DFT results

Fr<sub>2</sub>AgNbS<sub>4</sub> (No. 70) by r²SCAN+rVV10 -> average Bader charge of Fr 0.84 e, average Bader charge of Ag 0.33 e, average Bader charge of Nb 1.88 e, average Bader charge of S -0.97 e
Lu2O3 (Ia-3), O migration by the vacancy mechanism, charge: -2, path: the easiest by r²SCAN on a learned potential's paths -> barrier height for migration 1.06 eV
TaNi<sub>2</sub>Pt<sub>5</sub> (No. 55) by r2SCAN -> calculated band gap with SOC 0.00 eV
HgAlTe<sub>2</sub> (No. 140) by HSE06 -> calculated band gap 0.00 eV
SrTiF6 (R-3m) by r2SCAN -> lowest Γ-point phonon frequency excluding acoustic modes (imaginary reported as negative) -48.05 1/cm, average ε<sub>∞</sub> 2.518, mean long-wavelength refractive index 1.587, optical birefringence (extraordinary minus ordinary) 0.041
Mn<sub>5</sub>FeGe<sub>3</sub> (No. 193), (11-20) facet by r2SCAN -> work function 4.51 eV
NbW3Ni4Ge4 (Pm), +0.75% biaxial strain in the (001) plane by SevenNet-l3i5 (machine-learned potential) -> strain energy 0.955 meV atom⁻¹, mean in-plane stress (negative in compression) 1.457 GPa
ordered Sn<sub>0.0625</sub>Ge<sub>0.375</sub>Si<sub>0.5625</sub> (No. 6) by r2SCAN -> length of lattice vector a 6.814 angstrom, unit cell dimension b 3.941 angstrom, length of lattice vector c 13.04 angstrom
Sc<sub>2</sub>GaBN<sub>4</sub> (No. 1) by LDA (remark: doubtful: a reported test of magnetic order or of stability may not show what is said of it) -> calculated band gap 1.53 eV
CaZnHf2O6 (R-3) by HSE06 -> calculated direct gap E<sub>g</sub>^dir 5.94 eV, calculated band gap with SOC 5.77 eV
Nb4C2PS (P-6m2) by r2SCAN -> formation energy from the elements -0.91 eV per atom
creedite (Ca<sub>3</sub>Al<sub>2</sub>(SO<sub>4</sub>)(OH)<sub>2</sub>F<sub>8</sub>·2H<sub>2</sub>O) by r2SCAN -> hole effective mass at 6° from the c axis 28 m0
Pb3Si4Ge7 (R3m), on the lattice of Sn3Si4Ge7 by r2SCAN -> mean nearest-neighbour (NN) spacing 2.447 angstrom, ⟨d⟩ from the Pb site to its 4 NNs 2.618 angstrom
amorphous La81Si19 oxide by r²SCAN+rVV10 (remark: a learned potential made the glass; this method failed its lab check; its conductivities tend to be low) -> Allen–Feldman thermal conductivity κ<sub>AF</sub> at T = 100 K 0.409 W/(m·K), Allen–Feldman thermal conductivity κ<sub>AF</sub> at T = 150 K 0.529 W/(m·K), Allen–Feldman thermal conductivity κ<sub>AF</sub> at T = 200 K 0.607 W/(m·K), Allen–Feldman thermal conductivity κ<sub>AF</sub> at T = 250 K 0.657 W/(m·K), Allen–Feldman thermal conductivity κ<sub>AF</sub> at T = 400 K 0.731 W/(m·K), Allen–Feldman thermal conductivity κ<sub>AF</sub> at T = 500 K 0.752 W/(m·K)
NaMnBi (P4/nmm) by r²SCAN+rVV10 -> formation energy from the elements -0.34 eV per atom
Fm-3m VH2(111) on P213 PdGa(100) by r²SCAN+rVV10 -> work of interfacial separation 1.45 J m⁻², shortest distance across the interface 1.81 angstrom, work function of VH<sub>2</sub> minus that of PdGa 0.0169 eV
EuAuCd (No. 62) by r2SCAN -> imaginary part of the dielectric constant due to interband transitions at 0.5 eV 81, imaginary part of the dielectric constant due to interband transitions at 0.75 eV 54, imaginary part of the dielectric constant due to interband transitions at 1 eV 38, imaginary part of the dielectric constant due to interband transitions at 1.25 eV 29, imaginary part of the dielectric constant due to interband transitions at 1.5 eV 22, imaginary part of the dielectric constant due to interband transitions at 2 eV 14
NaDyP<sub>2</sub>S<sub>6</sub> (No. 2) by r2SCAN (remark: 4f levels left out) -> calculated band gap 2.93 eV
ZnInGa<sub>4</sub> (No. 12) by r2SCAN -> width of the hyperbolic region 0.00 eV, mean imaginary dielectric constant ε₂ due to interband transitions at wavelengths of 800 to 2500 nm 104
RePO<sub>5</sub> (No. 15) by r2SCAN -> pressure coefficient of the band gap dE_g/dP 17.8 meV/GPa, calculated change in band gap per unit volumetric strain -1.17 eV, d ln M/d ln V -1.78, bulk modulus of elasticity 65.5 GPa
SiSb (No. 12) by r²SCAN+rVV10 -> rigidity modulus 19.8 GPa, tensile modulus 48.1 GPa, Poisson's ratio (μ) 0.21, D<sub>calc</sub> 4.44 g/cm3, bulk modulus of elasticity 18.7 GPa, universal anisotropy index A^U 4.4
P63/mcm Sc5Si3(10-10) on P63/m Si3N4(10-10) by r²SCAN+rVV10 (remark: this method failed a lab check: work of separation) -> work of interfacial separation 3.85 J m⁻²
La2CrSbO7 (Imma), at 600 K by r²SCAN+U -> frequency at 50% cumulative lattice thermal conductivity 68 1/cm, frequency at 90% cumulative lattice thermal conductivity 237 1/cm
La<sub>2</sub>BeSb<sub>4</sub> (No. 115) by r²SCAN+rVV10 -> N_5d(E<sub>F</sub>) of La in states/(eV·La atom) 0.19, N_4f(E<sub>F</sub>) of La in states/(eV·La atom) 0.085, N_5s(E<sub>F</sub>) of Sb in states/(eV·Sb atom) 0.028, N_5p(E<sub>F</sub>) of Sb in states/(eV·Sb atom) 0.38
InGa<sub>2</sub>N<sub>3</sub> (No. 9) by r2SCAN -> stiffness coefficient c<sub>44</sub> 78.8 GPa, stiffness coefficient c<sub>55</sub> 74.3 GPa, stiffness coefficient c<sub>66</sub> 102 GPa, stiffness coefficient c<sub>15</sub> 38.7 GPa, stiffness coefficient c<sub>25</sub> -35.7 GPa, stiffness coefficient c<sub>35</sub> 0.6 GPa
C<sub>32</sub>H<sub>32</sub>N<sub>2</sub>O<sub>2</sub> (No. 2) by r²SCAN+rVV10 -> bulk/shear modulus ratio 2.66, longitudinal elastic wave velocity (v<sub>l</sub>) 4.10 km/s, transverse sound velocity 2.05 km/s, v<sub>m</sub> 2.30 km/s, Debye temp. 329 K, glass limit of κ<sub>lat</sub> 1.1 W/(m·K)
C12H18MoN6O3 (R-3) by HSE06 -> calculated band gap 4.91 eV
tin monophosphide (SnP) (No. 107) by r2SCAN -> stiffness coefficient c<sub>11</sub> 174 GPa, stiffness coefficient c<sub>12</sub> 53.5 GPa, stiffness coefficient c<sub>13</sub> 23.6 GPa, stiffness coefficient c<sub>33</sub> 89.6 GPa, stiffness coefficient c<sub>44</sub> 25.6 GPa, stiffness coefficient c<sub>66</sub> 68.5 GPa
CaTe<sub>2</sub>F<sub>10</sub> (No. 15) by r²SCAN+rVV10 -> hole effective mass at 26° from [101] 3.6 m0, b-axis hole effective mass 5.3 m0, hole effective mass at 5° from [10−1] 9.6 m0
Mg<sub>4</sub>La<sub>2</sub>PtAg (No. 38), (110) facet, 7.8 Å slab by r2SCAN -> work function 3.46 eV
Ba<sub>2</sub>Zn<sub>2</sub>Sb<sub>2</sub>O (No. 194) by r²SCAN+rVV10 and r²SCAN -> conduction-band Fröhlich electron–phonon coupling constant 0.578, electron polaron binding energy 16 meV, polaron effective mass m*<sub>p</sub> (electron) 0.31 m0, hole Fröhlich parameter α<sub>h</sub> 0.512, hole-polaron binding energy E<sub>b</sub> 14 meV, hole polaron effective mass 0.35 m0
K10SrSn12 (I-43m) by r2SCAN -> average Bader charge of K 0.75 e, average Bader charge of Sr 1.31 e, average Bader charge of Sn -0.74 e